Zn7Sb2 [R-3m] by r2SCAN+rVV10 → flat-surface solar absorptance 14 %, −ε′/ε″ (633 nm) 1.50, reflectivity at 633 nm 84 %, luminous transmittance in daylight (10 nm film) 14 %, absolute reflectance anisotropy between polarizations at 633 nm 1 points, mean interband contribution to Im ε between 800 and 2500 nm 82.6
BaPb₃Bi₄ [P4/mmm] by r2SCAN+rVV10 → flat-surface solar absorptance 27 %, −ε′/ε″ (800 nm) 0.64
HfTiInC [P6₃mc] by r2SCAN+rVV10 → flat-surface solar absorptance 48 %, −ε′/ε″ (633 nm) 0.00, reflectivity at 633 nm 50 %, absolute reflectance anisotropy between polarizations at 633 nm 5 points
PbZrCl₂ [P-3m1] by r2SCAN+rVV10 → flat-surface solar absorptance 52 %, −ε′/ε″ (1550 nm) 0.00, reflectivity at 1550 nm 40 %, absolute reflectance anisotropy between polarizations at 1550 nm 22 points